## Ga2AsSb in P3m1, at 8 GPa
r2SCAN results
frequency of the lowest Γ-point optical mode (negative values denote imaginary frequencies): 30.68 cm⁻¹

## Ba2MgGa7 in P-4m2, No. 115, La_{Ba}, dopant: La, 25%
rSCAN results
remark: doubtful
density of states within about 0.4 eV of the Fermi energy: 0.289 states/eV per atom

## Na3MoO4F in Pnma, No. 62
r2SCAN results
⟨q_Bader⟩(Na): 0.90 e
⟨q_Bader⟩(Mo): 2.69 e
⟨q_Bader⟩(O): -1.12 e
⟨q_Bader⟩(F): -0.89 e

## Mn2IrCo2PtGa2 in P-4m2, No. 115, neutral Ga_{Mn}, 32-site supercell, all Δμ = 0 relative to the elemental phases
r2SCAN results
formation energy E_f: 0.3 eV

## MgGaCrS4 in Imma
r2SCAN results
incompressibility: 85 GPa

## Hf2Pd3Au4 in C2/m, No. 12
PBEsol results
formation energy: -0.6 eV per atom

## SmIrSi3 in I4mm, No. 107
r2SCAN with spin–orbit coupling results
remark: The undoped crystal's own electrons and holes change the coefficient by 10 μV/K or more up to 10²¹ per cm³ at 300 K, up to 10²¹ at 600 K and up to 10²¹ at 900 K, and the second set's often at heavier doping and lower temperature too. Those values hang on the overlap, and on giving electrons and holes the same relaxation time. In the DFT code and without spin-orbit coupling, HSE06 gives these bands no gap
intrinsic σ/τ at room temperature: 330 ×10¹⁸ per Ω m s
intrinsic σ/τ at 600 K: 330 ×10¹⁸ per Ω m s
intrinsic σ/τ at 900 K: 330 ×10¹⁸ per Ω m s

## Rb3TaTe4 in I-43m, No. 217
r2SCAN+rVV10 results
electron effective mass: 0.93 m_e

## HfNiGe (001) surface in Pnma, No. 62, Ni-terminated, with Ge beneath
r2SCAN results
directionally averaged tensile surface stress: 1.9 N/m

## PbZrO3 in Cm
r2SCAN results
remark: without LO-TO splitting
highest Γ-point phonon frequency: 758 cm⁻¹

## FePd4 in I4/m, No. 87
r2SCAN results
Fe magnetic moment: 3.56 μ_B
Pd magnetic moment: 0.29 μ_B

## CaTi2O5 in Pbam, No. 55
r2SCAN results
position of the strongest Raman peak: 637 cm⁻¹
area % of the strongest Raman peak: 25
Raman scattering efficiency of the most intense mode: 360 ×10⁻⁹ per cm per sr
total Raman scattering efficiency: 1400 ×10⁻⁹ per cm per sr
average electronic dielectric constant: 4.86